First-principles data

tetragonal zinc indium selenide (ZnIn2Se4) (P-42m) by vdW-DF-C09 => unit cell volume (Z = 1) 185.9 Å³
hexagonal CuNi3Ge2 (P6/mmm) by GGA-PBEsol => unit cell volume (6 atoms) 80.70 Å³, volume per atom 13.45 Å³
WNb3C4 (P-6m2) by PET-OMAD-S (machine-learned potential) => unit cell volume 88.40 Å³, number of formula units Z 1
tetragonal Cu4BaSe3 (P4/mmm) by r²SCAN => unit cell volume (8 atoms) 155.8 Å³
monoclinic NiFeCl4 (C2/m) by rev-vdW-DF2 => unit cell volume 240.6 Å³, number of atoms in the cell 12
rhombohedral Cd2AsI (R-3m) by MACE-MPA-0 (machine-learned potential) => unit cell volume (hexagonal axes) 336.0 Å³, number of formula units Z 3
RaAgSF (P4/nmm) by HSE => unit cell volume (Z = 2) 180.0 Å³
tetragonal niobium dioxide (NbO2) (I41/a) by r²SCAN+rVV10 => unit cell volume (48 atoms) 558.7 Å³